According to r2SCAN meta-GGA, AgSb2F11 in I4/mcm (remark: has imaginary modes) has a softest phonon mode frequency (negative if unstable) of -33 1/cm and a phonon cutoff frequency of 716 1/cm.
At the r2SCAN+rVV10 level, Ag2SnTeS2 in Imm2 (remark: has imaginary modes) shows a softest phonon mode frequency (negative if unstable) of -10 1/cm, a phonon cutoff frequency of 368 1/cm and a highest LO phonon frequency at Γ of 368 1/cm.